DFT results

| Compound | Symmetry | Method | Conventional cell volume (hexagonal axes, Z = 3) [Å³] |
|---|---|---|---|
| rhombohedral Ca3SrBa2As6 | No. 155 | SCAN | 1099 |